DFT results

compound  space group  functional  result
Ni$_{3}$PtAl$_{4}$  P4/mmm  DFT (r2SCAN)  unit-cell volume (Z = 1) 99.36 Å³
CoNi$_{2}$Si$_{6}$  Immm  PET-OMat-S (machine-learned potential)  cell volume V 234.8 Å³; number of formula units Z 2
CrSnO$_{2}$  P6$_{3}$/mmc  DFT (PBEsol)  volume of the unit cell (Z = 2) 104.9 Å³
Ba2ZrTiO6  Fm-3m  r2SCAN+rVV10  conventional cell volume 544.8 Å³; number of formula units Z 4